Simulation summary

orthorhombic LaIr2Ga3 (110) in #63
functional: r2SCAN
work function: 3.51 eV

hexagonal LuPt2Al3 in #191
functional: SOGGA
volume: 16.7 Å³ per atom